Calculated properties

Ag10Cu3Au (space group Pm) was studied in PBEsol, where its electronic density of states near the Fermi level (within about 0.4 eV) equals 0.268 states/eV per atom and its energy relative to the composition-weighted average of Ag5Cu2 and Ag5Au2 in their R-3m forms equals -12.75 meV/atom.
Within MS0, W substituting for Mo in Ti6MoFe (space group I4/mmm) (1 in 4) is found to have an electronic density of states near the Fermi level (within about 0.4 eV) of 1.243 states/eV per atom.
Within PBEsol, Co2Pt2Ni3Al7 (space group P4/mmm) ((001) plane strained biaxially by +2%, remaining dimensions unchanged) is found to have an electronic density of states near the Fermi level (within about 0.4 eV) of 0.487 states/eV per atom, an E_strain of 11.50 meV/atom and an average in-plane stress (tensile positive) of 6.912 GPa.
Within OFR2, SnSb (space group Pmna) (4 + 4 superlattice) is found to have an electronic density of states near the Fermi level (within about 0.4 eV) of 0.495 states/eV per atom.